tetragonal ZrTi₃Zn₄ (space group P4/mmm)
functional: DFT (r2SCAN)
avg. Bader charge (Zr): 1.13 e
avg. Bader charge (Ti): 1.07 e
avg. Bader charge (Zn): -1.08 e

monoclinic K₂UO₂Br₄ (space group C2/m)
functional: r²SCAN+rVV10
avg. Bader charge (K): 0.87 e
avg. Bader charge (U): 2.77 e
avg. Bader charge (O): -0.92 e
avg. Bader charge (Br): -0.67 e

rhombohedral NaSr₃UO₆ (space group R-3c)
functional: r²SCAN+U
avg. Bader charge (Na): 0.86 e
avg. Bader charge (Sr): 1.60 e
avg. Bader charge (U): 2.66 e
avg. Bader charge (O): -1.38 e

orthorhombic ErSeF (space group Pnma)
functional: DFT (r2SCAN)
avg. Bader charge (Er): 2.10 e
avg. Bader charge (Se): -1.29 e
avg. Bader charge (F): -0.82 e

V2O3F (space group Cmcm)
functional: r²SCAN+U
avg. Bader charge (V): 2.12 e
avg. Bader charge (O): -1.15 e
avg. Bader charge (F): -0.77 e

monoclinic Sc₄Sb₂PSe (space group P2/m)
functional: DFT (r2SCAN)
avg. Bader charge (Sc): 1.62 e
avg. Bader charge (Sb): -1.56 e
avg. Bader charge (P): -1.89 e
avg. Bader charge (Se): -1.47 e

orthorhombic Y₂Sc₃In₄ (space group Pnma)
functional: DFT (r2SCAN)
avg. Bader charge (Y): 1.58 e
avg. Bader charge (Sc): 1.44 e
avg. Bader charge (In): -1.87 e

Y3Mg3RhAu2 (space group P-62m)
functional: DFT (r2SCAN)
avg. Bader charge (Y): 1.64 e
avg. Bader charge (Mg): 1.38 e
avg. Bader charge (Rh): -3.71 e
avg. Bader charge (Au): -2.68 e

orthorhombic TiVSb (space group Pmmn)
functional: DFT (r2SCAN)
avg. Bader charge (Ti): 1.12 e
avg. Bader charge (V): 0.45 e
avg. Bader charge (Sb): -1.57 e

hexagonal YPt₃Ga₂ (space group P6₃/mmc)
functional: DFT (r2SCAN)
avg. Bader charge (Y): 1.86 e
avg. Bader charge (Pt): -1.06 e
avg. Bader charge (Ga): 0.66 e

Cu3AsTe4 (space group Pmn21)
functional: r²SCAN+rVV10
avg. Bader charge (Cu): 0.19 e
avg. Bader charge (As): 0.03 e
avg. Bader charge (Te): -0.15 e

La2PtO2 (space group I4/mmm)
functional: DFT (r2SCAN)
avg. Bader charge (La): 1.98 e
avg. Bader charge (Pt): -1.31 e
avg. Bader charge (O): -1.33 e

monoclinic Hg₃SiTe₂F₆ (space group C2/m)
functional: r²SCAN+rVV10
avg. Bader charge (Hg): 0.45 e
avg. Bader charge (Si): 3.41 e
avg. Bader charge (Te): 0.22 e
avg. Bader charge (F): -0.87 e

Ag8Zn3Al2 (space group C2/m)
functional: DFT (r2SCAN)
avg. Bader charge (Ag): -0.36 e
avg. Bader charge (Zn): 0.12 e
avg. Bader charge (Al): 1.26 e

orthorhombic C₁₂H₆F₂N₂O₄Zn (space group Fdd2)
functional: r²SCAN+rVV10
avg. Bader charge (Zn): 1.34 e
avg. Bader charge (C): 0.56 e
avg. Bader charge (O): -1.25 e
avg. Bader charge (N): -1.34 e
avg. Bader charge (H): 0.16 e
avg. Bader charge (F): -0.69 e

orthorhombic Na₂InCrF₈ (space group Cmmm)
functional: r²SCAN+U
avg. Bader charge (Na): 0.91 e
avg. Bader charge (In): 2.19 e
avg. Bader charge (Cr): 2.07 e
avg. Bader charge (F): -0.76 e

monoclinic Ba(C₂H₂O₄)(C₂O₄)·2H₂O (space group C2/c)
functional: r²SCAN+rVV10
avg. Bader charge (Ba): 1.73 e
avg. Bader charge (H): 0.63 e
avg. Bader charge (C): 1.75 e
avg. Bader charge (O): -1.25 e

tetragonal Ca₄SiAs (space group P4/mmm)
functional: DFT (r2SCAN)
avg. Bader charge (Ca): 1.32 e
avg. Bader charge (Si): -2.90 e
avg. Bader charge (As): -2.38 e

monoclinic USbSe₄ (space group C2/m)
functional: r²SCAN+rVV10
avg. Bader charge (U): 1.97 e
avg. Bader charge (Sb): 1.07 e
avg. Bader charge (Se): -0.76 e

rhombohedral CrGeOS (space group R3m)
functional: r²SCAN+rVV10
avg. Bader charge (Cr): 1.41 e
avg. Bader charge (Ge): 0.58 e
avg. Bader charge (O): -1.29 e
avg. Bader charge (S): -0.71 e

monoclinic K₃NaTh₂Te₆ (space group C2/m)
functional: r²SCAN+rVV10
avg. Bader charge (K): 0.80 e
avg. Bader charge (Na): 0.86 e
avg. Bader charge (Th): 2.06 e
avg. Bader charge (Te): -1.23 e

rhombohedral SrSc₂Ni₉ (space group R-3m)
functional: DFT (r2SCAN)
avg. Bader charge (Sr): 1.24 e
avg. Bader charge (Sc): 1.55 e
avg. Bader charge (Ni): -0.48 e

VPd6Al (space group P4/mmm)
functional: DFT (r2SCAN)
avg. Bader charge (V): 1.30 e
avg. Bader charge (Pd): -0.50 e
avg. Bader charge (Al): 1.69 e

tetragonal NaCe₅Te₈ (space group I-4)
functional: r²SCAN+rVV10
avg. Bader charge (Na): 0.86 e
avg. Bader charge (Ce): 1.67 e
avg. Bader charge (Te): -1.15 e

triclinic C₁₂H₈F₃N₃O (space group P-1)
functional: r²SCAN+rVV10
avg. Bader charge (C): 0.50 e
avg. Bader charge (H): 0.15 e
avg. Bader charge (O): -1.21 e
avg. Bader charge (N): -1.29 e
avg. Bader charge (F): -0.68 e

tetragonal Ca₃YCo₈P₈ (space group P4/mmm)
functional: DFT (r2SCAN)
avg. Bader charge (Ca): 1.37 e
avg. Bader charge (Y): 1.72 e
avg. Bader charge (Co): 0.04 e
avg. Bader charge (P): -0.77 e

orthorhombic BaPd₅Al₂ (space group Immm)
functional: DFT (r2SCAN)
avg. Bader charge (Ba): 1.26 e
avg. Bader charge (Pd): -0.97 e
avg. Bader charge (Al): 1.80 e

monoclinic Rb₂NaSbCl₆ (space group P2₁/c)
functional: r²SCAN+rVV10
avg. Bader charge (Rb): 0.88 e
avg. Bader charge (Na): 0.88 e
avg. Bader charge (Sb): 1.71 e
avg. Bader charge (Cl): -0.72 e

orthorhombic Sr₄Zn₃Al (space group Pmm2)
functional: DFT (r2SCAN)
avg. Bader charge (Sr): 1.24 e
avg. Bader charge (Zn): -1.39 e
avg. Bader charge (Al): -0.77 e

rhombohedral BaSrBiSbO₆ (space group R3)
functional: DFT (r2SCAN)
avg. Bader charge (Ba): 1.58 e
avg. Bader charge (Sr): 1.64 e
avg. Bader charge (Bi): 1.98 e
avg. Bader charge (Sb): 3.00 e
avg. Bader charge (O): -1.37 e

K3Sc2InTe6 (space group C2/m)
functional: r²SCAN+rVV10
avg. Bader charge (K): 0.78 e
avg. Bader charge (Sc): 1.73 e
avg. Bader charge (In): 1.00 e
avg. Bader charge (Te): -1.13 e

V7Sb3O24 (space group P1)
functional: r²SCAN+U
avg. Bader charge (V): 2.31 e
avg. Bader charge (Sb): 3.21 e
avg. Bader charge (O): -1.07 e